First-principles data

[DFT-r2SCAN] Cd4Hg2S3TeSe2 (space group Cm) (remark: doubtful: the gap is so narrow that the bands may be inverted): harmonic average of the effective mass of holes over crystal directions = 0.157 m_e
[DFT-r2SCAN] K₂FeIO₆ (space group Fm-3m): VB1–VB2 splitting in the spin channel of the VBM = 0.05 eV